Calculated properties

| compound | space group | theory | remark | result |
|---|---|---|---|---|
| UCuSb$_2$ | P4/nmm, no. 129 | PBEsol | - | unit-cell volume 171.5 Å³; number of formula units Z 2; volume per atom 21.43 Å³ |
| Y6Ag4AlGa | C2/m | PET-MAD-S 1.6 (machine-learned potential) | - | unit cell volume 569.3 Å³; number of atoms in the cell 24; volume per atom 23.72 Å³ |
| HfVAl$_6$ | P4/mmm, no. 123 | r2SCAN | - | volume of the unit cell 125.9 Å³; number of atoms in the cell 8; volume per atom 15.74 Å³ |
| CaF$_2$ | Fm-3m, no. 225 | vdW-DF3-opt2 | - | unit cell volume (Z = 4) 161.2 Å³ |
| YbPd$_2$Sn | Fm-3m, no. 225 | r2SCAN | - | unit cell volume 303.0 Å³; number of atoms in the cell 16; volume per atom 18.94 Å³ |
| SrMgCl$_4$ | R-3m, no. 166 | PET-MAD-S 1.6 (machine-learned potential) | - | volume of the conventional unit cell (hexagonal axes, Z = 3) 446.0 Å³ |
| Na$_3$LaI$_6$ | C2, no. 5 | r2SCAN+rVV10 | - | volume of the conventional unit cell (Z = 2) 778.6 Å³ |
| POCl$_3$ | Pmn2$_1$, no. 31 | MACE-MPA-0+D3(BJ) (machine-learned potential) | doubtful: it relaxed to a cell whose proportions differ from the given one's by over 8% | volume of the unit cell 283.0 Å³; number of atoms in the cell 10 |
| GeSi$_7$ | R3, no. 146 | PET-OMat-S (machine-learned potential) | - | unit cell volume (hexagonal axes, 24 atoms) 450.9 Å³ |
| SnSi$_5$C$_6$ | P3m1, no. 156 | GFN1-xTB (tight binding) | - | conventional cell volume (Z = 1) 139.0 Å³ |
| quadruple perovskite Cs$_4$CdBi$_2$Cl$_{12}$ | - | PBEsol | - | cell volume V (hexagonal axes) 1822 Å³; number of atoms in the cell 57 |
| tetragonal BaNi$_2$As$_2$ | - | MACE-MPA-0 (machine-learned potential) | - | unit cell volume (10 atoms) 202.0 Å³; volume per atom 20.20 Å³ |
| Ge | Ia-3, no. 206 | SevenNet-l3i5 (machine-learned potential) | - | volume of the unit cell (16 atoms) 351.9 Å³ |
| CdHg$_4$S$_4$Se | Imm2, no. 44 | r2SCAN | - | volume of the unit cell 534.0 Å³; number of atoms in the cell 20 |
| Ba$_2$Pd$_2$Sn | Fdd2, no. 43 | r2SCAN | - | volume of the unit cell 1140 Å³; number of atoms in the cell 40 |
| AlB$_3$As$_4$ | Imm2, no. 44 | GFN1-xTB (tight binding) | doubtful: it relaxed to a cell whose proportions differ from the given one's by over 8% | unit cell volume 266.6 Å³; number of formula units Z 2 |
| La$_4$IrNSe$_2$ | P2/m, no. 10 | r2SCAN+rVV10 | - | cell volume V (8 atoms) 203.9 Å³ |
| InSn$_3$ | Fm-3m, no. 225 | r2SCAN | - | conventional cell volume 433.9 Å³; number of atoms in the cell 16 |
| Ru$_3$NiAl$_4$ | Cmmm, no. 65 | PBEsol | - | unit cell volume 205.9 Å³; number of atoms in the cell 16 |
| LiSrSb | P4/nmm, no. 129 | PBEsol | - | volume of the unit cell (6 atoms) 162.1 Å³ |
| ZrSn$_2$S$_2$Se$_4$ | P3m1, no. 156 | rev-vdW-DF2 | - | conventional cell volume 222.8 Å³; number of atoms in the cell 9 |
| InMoAs$_{22}$Te$_{12}$Se$_{24}$ | P1, no. 1 | r2SCAN+rVV10 | - | unit cell volume (Z = 1) 1564 Å³ |
| HgGa$_2$Se$_2$ | P-6m2, no. 187 | r2SCAN+rVV10 | - | volume of the conventional unit cell (5 atoms) 130.7 Å³ |
| AcIrBeN | P4/nmm, no. 129 | r2SCAN | - | volume of the unit cell (Z = 2) 127.4 Å³ |
| SbVTe$_4$ | Pmn2$_1$, no. 31 | PET-OMAD-S (machine-learned potential) | - | unit-cell volume 322.6 Å³; number of atoms in the cell 12 |
| NdTeF | P4/nmm | r2SCAN+rVV10 | - | cell volume 132.7 Å³; number of formula units Z 2 |
| ScPb$_2$TaO$_6$ | P4/mbm, no. 127 | SevenNet-l3i5 (machine-learned potential) | - | unit cell volume 275.4 Å³; number of formula units Z 2 |
| LuRu2B2 | I4/mmm | SevenNet-l3i5 (machine-learned potential) | doubtful: this method may have relaxed the cell to another structure than the given one | volume of the conventional unit cell (Z = 2) 125.9 Å³ |
| CrB$_3$ | R-3m, no. 166 | r2SCAN | - | unit cell volume (hexagonal axes, Z = 6) 189.0 Å³; volume per atom 7.877 Å³ |
| TiSnSi | P2$_1$, no. 4 | r2SCAN | - | volume of the unit cell 1687 Å³; number of atoms in the cell 78 |
| KCrO$_2$ | Cmcm, no. 63 | MACE-MPA-0 (machine-learned potential) | - | conventional cell volume 204.3 Å³; number of formula units Z 4; volume per atom 12.77 Å³ |
| Ca$_2$ZrPbO$_6$ | R3, no. 146 | vdW-DF2 | - | unit cell volume (hexagonal axes) 443.9 Å³; number of atoms in the cell 30 |